First-principles data

- Ba₂CeGeO₆ (space group Fm3̄m, no. 225): r²SCAN energy above hull 64 meV/atom, cohesive energy 5.85 eV/atom, density 6.75 g/cm³
- Ba₂NBr (space group R3̄m, no. 166): r2SCAN+rVV10 (remark: without LO-TO splitting) highest zone-center phonon frequency 356 cm⁻¹
- intermetallic MnFeNi₆ (space group P4/mmm, no. 123): r²SCAN formation energy -0.12 eV per atom
- cubic MgAu (100) deposited on rhombohedral Sb₂Te₃ (0001): r2SCAN+rVV10 (remark: this method failed a lab check: work of separation) work of separation 0.96 J/m²